Calculated properties

compound & space group & case & functional & result \\
\hline
indium aluminum nitride (In$_2$AlN$_3$) & I-4m2, #119 & - & DFT-PBEsol & C13 130.9 GPa; C33 204.0 GPa; C44 95.85 GPa; Poisson's ratio from the Hill-averaged bulk and shear moduli 0.309; empirical-model Hv 10.30 GPa; polycrystalline P-wave velocity 6.367 km/s \\
Lu$_2$(O$_2$)F$_4$ & P-1, #2 & - & DFT (r2SCAN) & static relative permittivity 10.9 \\
Li2ZnSe2 & P2/m & - & DFT (r2SCAN) & ion-clamped dielectric constant 5.38 \\
SnGe$_2$Si$_3$N$_8$ & Pm, #6 & +2.4% (010) biaxial strain, out-of-plane dimension fixed & PET-MAD-S 1.6 (machine-learned potential) & energy relative to the unstrained structure 18.09 meV per atom; ⟨σ$_∥$⟩ (tension positive) 9.854 GPa \\